At the r2SCAN level, PbRhGd [#189] shows a cell volume of 199.4 Å³ and a number of formula units Z of 3.
At the r2SCAN+rVV10 level, C8H20N14Ni [#2] shows a cell volume of 342.3 Å³ and a number of formula units Z of 1.
At the PET-OMAD-S (machine-learned potential) level, AuYMg2 [#63] shows a cell volume of 356.7 Å³ and a number of formula units Z of 4.
According to rSCAN, ordered GaSb0.8As0.2 [#119] has a cell volume of 553.5 Å³, a number of atoms in the cell of 20 and a volume per atom of 27.67 Å³.
According to r2SCAN, PtMoTi2 [#123] has a cell volume of 61.76 Å³, a number of formula units Z of 1 and a volume per atom of 15.44 Å³.
According to r2SCAN+rVV10, CdCu2GeSe3S [#8] has a cell volume (Z = 2) of 350.2 Å³ and a volume per atom of 21.89 Å³.
At the PET-OMAD-S (machine-learned potential) level, GaInCu2Te4 [#82] shows a cell volume of 453.3 Å³, a number of formula units Z of 2 and a volume per atom of 28.33 Å³.
At the PBE+U level, Mn4ScB3O10 [#8] shows a cell volume (Z = 2) of 390.6 Å³.